Simulation summary

Formula & Symmetry & Theory & Remark & Total magnetic moment [μB per formula unit] \\
\hline
RbKPdP$_{2}$ & Cmcm, No. 63 & r2SCAN+rVV10 & - & 0.00 \\
Rb3GdBr6 & C2/c & DFT-r2SCAN & the magnetic order is undecided & 7.0 \\